Simulation summary

Ca3Pt4Sn4 (space group I-43m, #217) | DFT (r2SCAN) | CIE 1976 lightness: 76 | redness (a*): 2 | CIELAB yellow-blue coordinate b*: 3 | C*ab: 4
RbCuInF6 (space group Imma, #74) | hybrid DFT (HSE06) | theoretical electronic band gap: 4.47 eV
amorphous Al50Si50 oxynitride with 28% N | r²SCAN with HSE06's shift (remark: a learned potential made the glass) | theoretical Tauc-plot optical bandgap: 5.508 eV | n at 633 nm: 1.727
CrCoGa2 (space group P2_1/c, #14) | DFT (r2SCAN) | site magnetic moment (max.): 3.32 μB | saturation magnetisation μ_0M_s: 0.00 T | magnitude of the spin polarization at the Fermi level: 0.00 % | energy change from FM to the most stable non-FM ordering: -70 meV per magnetic atom
ScZnAlSn (space group Pmmm) | DFT (r2SCAN) | electronic density of states near the Fermi level (within about 0.2 eV): 0.394 states/eV per atom | Fermi velocity averaged over the Fermi surface: 6.644 10⁵ m/s | Voigt–Reuss–Hill shear modulus: 45.58 GPa | Hill Young's modulus EH: 114.9 GPa | VRH Poisson's ratio: 0.261 | polycrystalline longitudinal sound velocity: 4.966 km/s
cubic Li3Sb (100)/rhombohedral MgCN2 (01-12) | r²SCAN+rVV10 | work of separation W_sep: 0.656 J m⁻² | minimum distance across the interface d_min: 2.01 Å | interfacial dipole shift: -0.115 eV
LiAl(IO3)4 (space group P-1) | r²SCAN+rVV10 | electric field gradient Vzz at Li: 0.106 ×10²¹ V/m² | lithium electric field gradient (EFG) asymmetry parameter: 0.92 | abs(CQ) for Li: 0.103 MHz | highest ν_NQR(Li): 0.058 MHz | electric field gradient Vzz at Al: -0.95 ×10²¹ V/m² | aluminum electric field gradient (EFG) asymmetry parameter: 0.67
SnGeSi2O8 (space group Cmmm, #65) | SCAN | volume per atom: 9.2 Å3/atom
orthorhombic InVO4 (010)/tetragonal Ba2ZrO4 (110) heterostructure | r²SCAN+rVV10 with HSE06 band edges | valence band offset ΔEv (positive if lower in the substrate): -2.41 eV | conduction band offset ΔEc (positive if lower in the substrate): -2.37 eV
LiCuHfSeS2 (space group Cmcm, #63) | DFT (r2SCAN) | ΔHf: -1.29 eV atom⁻¹
Ba2InO3Br (space group P4/nmm, #129), biaxially strained by -2% in the (001) plane | DFT (PBEsol) | lowest zone-center optical phonon frequency (negative if imaginary): 37.63 cm⁻¹ | one-third of the trace of the high-frequency dielectric tensor: 4.407 | mean long-wavelength refractive index: 2.099 | optical anisotropy Δn (ne − no): -0.002
Ca6ZrS8 (space group Fm-3m, #225), for T = 300 K | DFT (r2SCAN) | lattice component of thermal conductivity (κl): 5.9 W/m-K | κ_lat without phonon-isotope scattering: 6.0 W/m-K | lattice thermal conductivity κL for 100 nm grains: 3.9 W/m-K | thermal diffusivity α (lattice only): 3.7 mm²/s | volumetric heat capacity at constant volume: 1.58 MJ/(m³ K) | Cv-weighted anharmonic phonon linewidth as % of frequency: 0.99
Mn3Co4Ga (space group I4/mmm, #139) | DFT (r2SCAN) | optical dielectric constant (real part, 633 nm): 18
PdAuGa2 (space group C2/m) | DFT (r2SCAN) | abs(CQ) for Ga: 21.7 MHz | highest ν_NQR(Ga): 10.9 MHz
NaBa2O6I (space group Fm-3m) | hybrid DFT (HSE06) | volume per atom: 14.5 Å3/atom
AuTeI3 (space group P1, #1) | r²SCAN+rVV10 | mean Bader effective charge QB of Au: 0.03 e | mean Bader effective charge QB of Te: 0.43 e | mean Bader effective charge QB of I: -0.15 e
Cs2Ni(SO4)2·6H2O (space group P2_1/c, #14) | r²SCAN+U shifted to the HSE06 gap | refractive index extrapolated to infinite wavelength: 1.52 | optical dielectric constant: 2.32 | n(589 nm): 1.53 | long-wavelength Δn: 0.010 | birefringence Δn at 589 nm: 0.010 | Abbe coefficient: 82 [experiment: refractive index 1.5087 (at 589 nm, least principal value, 298 K), size of the birefringence 0.0075 (monoclinic Tutton's salt, single crystal, at 589 nm)]
amorphous Ge28In18Se54 | r²SCAN+rVV10 (remark: a learned potential made the glass; its conductivities tend to be high) | amorphous limit of thermal conductivity (Cahill–Pohl) at room temperature: 0.36 W/m-K | high-temperature minimum thermal conductivity (Cahill model): 0.37 W/m-K | longitudinal acoustic (LA) sound velocity vLA: 2.86 km/s | shear-wave velocity VS: 1.55 km/s
TiV5Mn4 (space group P4/mmm, #123) | DFT (r2SCAN) | saturation magnetisation μ_0M_s: 0.096 T | Fermi-level spin polarization: -5 %
K2Na3InO4 (space group Pnnm, #58) | DFT (r2SCAN) | single-crystal elastic constant C44: 22.0 GPa | single-crystal elastic constant C55: 32.9 GPa | single-crystal elastic constant C66: 22.9 GPa
KAlWO5 (space group C2/c, #15) | DFT (r2SCAN) | spin-orbit-corrected cohesive energy E_coh: 5.88 eV atom⁻¹
Pd3Au3Zn2 (space group P-62m) | DFT (r2SCAN) | electric field gradient Vzz at Pd: 5.81 ×10²¹ V/m² | palladium electric field gradient (EFG) asymmetry parameter: 0.36 | abs(CQ) for Pd: 92.7 MHz | highest ν_NQR(Pd): 27.2 MHz | electric field gradient Vzz at Zn: 3.14 ×10²¹ V/m² | zinc electric field gradient (EFG) asymmetry parameter: 0.00
SnGeSi2 (space group I-42d), holes | r²SCAN+SOC (remark: The undoped crystal's own electrons and holes change the coefficient by 10 μV/K or more up to 10¹⁹ per cm³ at 900 K, and the second set's often at heavier doping and lower temperature too. Those values hang on the gap, and on giving electrons and holes the same relaxation time. r2SCAN usually makes a gap too narrow. HSE06 gives these bands a gap of 0.97 eV) | maximum power factor per unit relaxation time (PF/τ) at room temperature: 7.9 ×10¹⁰ W/(m K² s) | maximum power factor per unit relaxation time (PF/τ) at 600 K: 28 ×10¹⁰ W/(m K² s) | maximum power factor per unit relaxation time (PF/τ) at 900 K: 57 ×10¹⁰ W/(m K² s)
Rb2PdP2 (space group Cmcm, #63), for T = 300 K | r²SCAN+rVV10 | wavenumber below which vibrational modes carry 50% of the heat current: 37 cm⁻¹ | wavenumber below which vibrational modes carry 90% of the heat current: 117 cm⁻¹